Computed values

| crystal | symmetry | theory | result |
|---|---|---|---|
| monoclinic Cs3BAs2 | C2/c | r2SCAN+rVV10 | per-axis rms displacement of Cs atoms from equilibrium at 0 K 0.053 Å; per-axis rms displacement of B atoms from equilibrium at 0 K 0.069 Å; per-axis rms displacement of As atoms from equilibrium at 0 K 0.057 Å |
| monoclinic SnSe3 | P21/m | r2SCAN+rVV10 | per-axis rms displacement of Sn atoms from equilibrium at 0 K 0.044 Å; per-axis rms displacement of Se atoms from equilibrium at 0 K 0.051 Å |
| tetragonal BaZn2Si2 | I4/mmm | r2SCAN | per-axis rms displacement of Ba atoms from equilibrium at 0 K 0.037 Å; per-axis rms displacement of Zn atoms from equilibrium at 0 K 0.048 Å; per-axis rms displacement of Si atoms from equilibrium at 0 K 0.052 Å |
| rhombohedral ZnGaAsS | R3m | r2SCAN | per-axis rms displacement of Zn atoms from equilibrium at 0 K 0.048 Å; per-axis rms displacement of Ga atoms from equilibrium at 0 K 0.042 Å; per-axis rms displacement of As atoms from equilibrium at 0 K 0.040 Å; per-axis rms displacement of S atoms from equilibrium at 0 K 0.050 Å |